DFT results

BaGeF6 (Fm-3m) | DFT (PBEsol) | K0 46 GPa